[r2SCAN meta-GGA] Cu3PO4 in I-42m, (101) face, terminated by a half-occupied layer of Cu, with O beneath: average isotropic surface stress (positive = tensile) = -1.2 N/m